Simulation summary

Task: estimate the r2SCAN shifted to the HSE06 gap + SOC result for beta-Pb₃P₂O₈.
Answer: direct absorption onset at α = 1 μm⁻¹ 4.31 eV, calculated absorption onset relative to the band gap 0.19 eV, direct absorption onset at α = 10 μm⁻¹ 5.02 eV, α at 589 nm (direct transitions only) 0.00 per μm and ideal solar conversion efficiency of a 0.5 micron thick PV cell without phonon-assisted absorption 0.0 %

Task: estimate the r2SCAN+rVV10 shifted to the HSE06 gap result for NbF₅ (Pmc2₁).
Answer: direct absorption onset at α = 1 μm⁻¹ 7.21 eV, calculated absorption onset relative to the band gap 0.08 eV, direct absorption onset at α = 10 μm⁻¹ 7.78 eV, α at 589 nm (direct transitions only) 0.00 per μm and ideal solar conversion efficiency of a 0.5 micron thick PV cell without phonon-assisted absorption 0.0 %

Task: estimate the r2SCAN+rVV10 shifted to the HSE06 gap result for C₄H₁₂N₂S₂Zn (C2/c).
Answer: direct absorption onset at α = 1 μm⁻¹ 5.39 eV, calculated absorption onset relative to the band gap 0.18 eV, direct absorption onset at α = 10 μm⁻¹ 5.60 eV, α at 589 nm (direct transitions only) 0.00 per μm and ideal solar conversion efficiency of a 0.5 micron thick PV cell without phonon-assisted absorption 0.0 %

Q: What does r2SCAN shifted to the HSE06 gap give for V₂CdCeO₈ (I-4m2)?
A: The direct absorption onset at α = 1 μm⁻¹ is 3.28 eV, the calculated absorption onset relative to the band gap is 0.03 eV, the direct absorption onset at α = 10 μm⁻¹ is 3.38 eV, the α at 589 nm (direct transitions only) is 0.00 per μm and the ideal solar conversion efficiency of a 0.5 micron thick PV cell without phonon-assisted absorption is 2.4 %.

Task: estimate the r2SCAN+U shifted to the HSE06 gap result for PbCoSe₂O₆ (Pna2₁).
Answer: direct absorption onset at α = 1 μm⁻¹ 4.33 eV, calculated absorption onset relative to the band gap 0.30 eV, direct absorption onset at α = 10 μm⁻¹ 5.01 eV, α at 589 nm (direct transitions only) 0.00 per μm and ideal solar conversion efficiency of a 0.5 micron thick PV cell without phonon-assisted absorption 0.0 %

Q: What does r2SCAN+U shifted to the HSE06 gap give for WMnMg₂O₆ (P2₁/c)?
A: The direct absorption onset at α = 1 μm⁻¹ is 2.93 eV, the calculated absorption onset relative to the band gap is 0.17 eV, the direct absorption onset at α = 10 μm⁻¹ is 3.09 eV, the α at 589 nm (direct transitions only) is 0.00 per μm and the ideal solar conversion efficiency of a 0.5 micron thick PV cell without phonon-assisted absorption is 5.0 %.

Q: What does r2SCAN+rVV10 shifted to the HSE06 gap give for Pu3TeCl7 (P3m1)?
A: The direct absorption onset at α = 1 μm⁻¹ is 2.79 eV, the calculated absorption onset relative to the band gap is 0.07 eV, the direct absorption onset at α = 10 μm⁻¹ is 3.11 eV, the α at 589 nm (direct transitions only) is 0.00 per μm and the ideal solar conversion efficiency of a 0.5 micron thick PV cell without phonon-assisted absorption is 7.1 %.

Q: What does r2SCAN shifted to the HSE06 gap give for RaGdF5 (C2/c)?
A: The direct absorption onset at α = 1 μm⁻¹ is 9.00 eV, the calculated absorption onset relative to the band gap is 0.07 eV, the direct absorption onset at α = 10 μm⁻¹ is 9.20 eV, the α at 589 nm (direct transitions only) is 0.00 per μm and the ideal solar conversion efficiency of a 0.5 micron thick PV cell without phonon-assisted absorption is 0.0 %.

Q: What does r2SCAN+U+rVV10 shifted to the HSE06 gap give for Sr3Fe2O5Br2 (I4/mmm)?
A: The direct absorption onset at α = 1 μm⁻¹ is 3.87 eV, the calculated absorption onset relative to the band gap is 0.20 eV, the direct absorption onset at α = 10 μm⁻¹ is 4.02 eV, the α at 589 nm (direct transitions only) is 0.00 per μm and the ideal solar conversion efficiency of a 0.5 micron thick PV cell without phonon-assisted absorption is 0.2 %.

Q: What does r2SCAN+U+rVV10 shifted to the HSE06 gap give for VMg₂Cl₆ (C2/m)?
A: The direct absorption onset at α = 1 μm⁻¹ is 4.82 eV, the calculated absorption onset relative to the band gap is 0.20 eV, the direct absorption onset at α = 10 μm⁻¹ is 7.15 eV, the α at 589 nm (direct transitions only) is 0.00 per μm and the ideal solar conversion efficiency of a 0.5 micron thick PV cell without phonon-assisted absorption is 0.0 %.

Q: What does r2SCAN+U shifted to the HSE06 gap give for VMnBiO₅ (P-1)?
A: The direct absorption onset at α = 1 μm⁻¹ is 3.14 eV, the calculated absorption onset relative to the band gap is 0.06 eV, the direct absorption onset at α = 10 μm⁻¹ is 3.51 eV, the α at 589 nm (direct transitions only) is 0.00 per μm and the ideal solar conversion efficiency of a 0.5 micron thick PV cell without phonon-assisted absorption is 3.0 %.

Task: estimate the r2SCAN shifted to the HSE06 gap result for RbNb₃O₁₂Te₂ (Pbcm).
Answer: direct absorption onset at α = 1 μm⁻¹ 4.19 eV, calculated absorption onset relative to the band gap 0.33 eV, direct absorption onset at α = 10 μm⁻¹ 4.73 eV, α at 589 nm (direct transitions only) 0.00 per μm and ideal solar conversion efficiency of a 0.5 micron thick PV cell without phonon-assisted absorption 0.0 %